DFT results

| compound | space group | case | method | remark | result |
|---|---|---|---|---|---|
| FeLaTeO6 | P-31c | at 300 K | r2SCAN+U | - | κ_lat (a axis) 6.3 W m⁻¹ K⁻¹; phonon thermal conductivity along b 6.3 W m⁻¹ K⁻¹; lattice thermal conductivity along the c axis 5.3 W m⁻¹ K⁻¹ |
| Ba2ZnGe2OS6 | P-421m | at 600 K | DFT-r2SCAN | - | κph 1.1 W m⁻¹ K⁻¹; κ_lat without phonon-isotope scattering 1.1 W m⁻¹ K⁻¹; lattice contribution to the thermal conductivity with 100 nm grains 0.83 W m⁻¹ K⁻¹; lattice thermal diffusivity 0.68 mm²/s; ρc_v 1.60 MJ/(m³ K); anharmonic phonon line width in % of frequency (heat-capacity-weighted average) 5.3 |
| CuSeO4·H2O | P-1 | at 300 K | DFT-r2SCAN | - | κph 2.9 W m⁻¹ K⁻¹; κ_lat without phonon-isotope scattering 2.9 W m⁻¹ K⁻¹; lattice contribution to the thermal conductivity with 100 nm grains 2.4 W m⁻¹ K⁻¹; lattice thermal diffusivity 1.2 mm²/s; ρc_v 2.43 MJ/(m³ K) |
| Mn4Be3Si3O12Se | P-43n | at 600 K | r2SCAN+U | - | κph 4.9 W m⁻¹ K⁻¹; κ_lat without phonon-isotope scattering 4.9 W m⁻¹ K⁻¹; lattice contribution to the thermal conductivity with 100 nm grains 3.1 W m⁻¹ K⁻¹; lattice thermal diffusivity 1.7 mm²/s; ρc_v 2.86 MJ/(m³ K); anharmonic phonon line width in % of frequency (heat-capacity-weighted average) 2.6 |
| MgCu2O4 | R3m | at 300 K | DFT-r2SCAN | - | κph 13 W m⁻¹ K⁻¹; κ_lat without phonon-isotope scattering 13 W m⁻¹ K⁻¹; lattice contribution to the thermal conductivity with 100 nm grains 7.1 W m⁻¹ K⁻¹; lattice thermal diffusivity 4.1 mm²/s; ρc_v 3.17 MJ/(m³ K); anharmonic phonon line width in % of frequency (heat-capacity-weighted average) 1.3 |
| potassium beryllium oxalate | Pnma | at 300 K | DFT-r2SCAN | - | κph 0.94 W m⁻¹ K⁻¹; κ_lat without phonon-isotope scattering 0.95 W m⁻¹ K⁻¹; lattice contribution to the thermal conductivity with 100 nm grains 0.87 W m⁻¹ K⁻¹; lattice thermal diffusivity 0.49 mm²/s; ρc_v 1.91 MJ/(m³ K) |
| Ba3P3N7 | P2/c | at 300 K | DFT-r2SCAN | - | κph 6.3 W m⁻¹ K⁻¹; κ_lat without phonon-isotope scattering 6.3 W m⁻¹ K⁻¹; lattice contribution to the thermal conductivity with 100 nm grains 3.4 W m⁻¹ K⁻¹; lattice thermal diffusivity 3.4 mm²/s; ρc_v 1.83 MJ/(m³ K); anharmonic phonon line width in % of frequency (heat-capacity-weighted average) 1.1 |
| MnAlO3 | P-1 | at 600 K | r2SCAN+U | - | κph 8.3 W m⁻¹ K⁻¹; κ_lat without phonon-isotope scattering 8.3 W m⁻¹ K⁻¹; lattice contribution to the thermal conductivity with 100 nm grains 6.4 W m⁻¹ K⁻¹; lattice thermal diffusivity 2.1 mm²/s; ρc_v 3.98 MJ/(m³ K); anharmonic phonon line width in % of frequency (heat-capacity-weighted average) 2.5 |
| BaCu(PO4)F | P212121 | at 300 K | DFT-r2SCAN | - | κph 1.7 W m⁻¹ K⁻¹; κ_lat without phonon-isotope scattering 1.7 W m⁻¹ K⁻¹; lattice contribution to the thermal conductivity with 100 nm grains 1.4 W m⁻¹ K⁻¹; lattice thermal diffusivity 0.74 mm²/s; ρc_v 2.34 MJ/(m³ K); anharmonic phonon line width in % of frequency (heat-capacity-weighted average) 3.2 |
| WAl12 | Im-3 | at 600 K | DFT-r2SCAN | metallic, and in good metals electrons carry most of the heat; by r2SCAN, their part is 31 W/(m K) at 300 K; the lattice part leaves out scattering by electrons, so may be too high | κph 2.7 W m⁻¹ K⁻¹; κ_lat without phonon-isotope scattering 2.7 W m⁻¹ K⁻¹; lattice contribution to the thermal conductivity with 100 nm grains 2.3 W m⁻¹ K⁻¹; lattice thermal diffusivity 1.1 mm²/s; ρc_v 2.44 MJ/(m³ K); anharmonic phonon line width in % of frequency (heat-capacity-weighted average) 3.2 |
| Ni3Mg2O8 | C2/m | at 300 K | r2SCAN+U | - | κph 25 W m⁻¹ K⁻¹; κ_lat without phonon-isotope scattering 26 W m⁻¹ K⁻¹; lattice contribution to the thermal conductivity with 100 nm grains 14 W m⁻¹ K⁻¹; lattice thermal diffusivity 8.4 mm²/s; ρc_v 2.96 MJ/(m³ K); anharmonic phonon line width in % of frequency (heat-capacity-weighted average) 0.77 |
| In2GeTe | I-42d | at 300 K | r2SCAN+rVV10 | - | κ_lat (a axis) 5.6 W m⁻¹ K⁻¹; phonon thermal conductivity along b 5.6 W m⁻¹ K⁻¹; lattice thermal conductivity along the c axis 4.9 W m⁻¹ K⁻¹ |
| BaCoP2O7 | P-1 | at 600 K | r2SCAN+U | - | κ_lat (a axis) 1.6 W m⁻¹ K⁻¹; phonon thermal conductivity along b 0.80 W m⁻¹ K⁻¹; lattice thermal conductivity along the c axis 1.1 W m⁻¹ K⁻¹ |
| VP2O7 | P21 | at 300 K | r2SCAN+U | - | κph 3.3 W m⁻¹ K⁻¹; κ_lat without phonon-isotope scattering 3.3 W m⁻¹ K⁻¹; lattice contribution to the thermal conductivity with 100 nm grains 2.7 W m⁻¹ K⁻¹; lattice thermal diffusivity 1.6 mm²/s; ρc_v 2.05 MJ/(m³ K); anharmonic phonon line width in % of frequency (heat-capacity-weighted average) 1.8 |
| IrInSc2O8 | Cmmm | at 600 K | DFT-r2SCAN | - | κph 4.8 W m⁻¹ K⁻¹; κ_lat without phonon-isotope scattering 4.8 W m⁻¹ K⁻¹; lattice contribution to the thermal conductivity with 100 nm grains 3.6 W m⁻¹ K⁻¹; lattice thermal diffusivity 1.5 mm²/s; ρc_v 3.19 MJ/(m³ K); anharmonic phonon line width in % of frequency (heat-capacity-weighted average) 4.7 |
| Sr5BaTe6 | C2/m | at 600 K | r2SCAN+rVV10 | - | κ_lat (a axis) 3.2 W m⁻¹ K⁻¹; phonon thermal conductivity along b 3.0 W m⁻¹ K⁻¹; lattice thermal conductivity along the c axis 3.3 W m⁻¹ K⁻¹ |